First-principles data

rhombohedral Cs₂NaNi₃RhTe₆ (No. 166)
functional: r2SCAN
formation energy: -0.6 eV/atom

monoclinic Lu₂CuB₄O₁₀ (No. 14)
functional: r2SCAN
bulk over shear modulus: 1.71
longitudinal sound speed: 7.37 km/s
transverse sound speed: 4.22 km/s
mean sound speed: 4.69 km/s
Debye temperature: 675 K
minimum lattice thermal conductivity: 2.1 W/(m K)

K2PmBiSe4 (P2/m)
functional: r²SCAN+rVV10
volume: 30 Å³/atom

graţianite (Bi₂MnS₄)
functional: r²SCAN+rVV10
bulk modulus: 42 GPa

4H-SiC (P63mc), B on Si's site next to a vacancy of Si
functional: HSE06
remark: B_Si–v_Si(-4) may not be converged; B_Si–v_Si can rearrange into a lower defect
net spin moment (charge -4): 1 μB

orthorhombic Ca₃SnH₂ (No. 63)
functional: r2SCAN
electron mass (along c): 0.15 m_e
electron mass (along b): 0.64 m_e
electron mass (along a): 0.72 m_e

monoclinic Hg₃ZrSe₂Cl₆ (No. 14)
functional: r²SCAN+rVV10
rms displacement at 298 K (Hg, a): 0.200 Å
rms displacement at 298 K (Hg, b): 0.146 Å
rms displacement at 298 K (Hg, c): 0.149 Å
rms displacement at 298 K (Zr, a): 0.114 Å
rms displacement at 298 K (Zr, b): 0.132 Å
rms displacement at 298 K (Zr, c): 0.125 Å

diamond cubic Si (Fd-3m), Cu on Si's site, in the growth that favours it most
functional: r²SCAN with HSE06 band edges
formation energy with Fermi level at valence band top (charge -1): 3.06 eV
formation energy with Fermi level at valence band top (charge -2): 4.18 eV
formation energy with Fermi level at valence band top (charge -3): 5.82 eV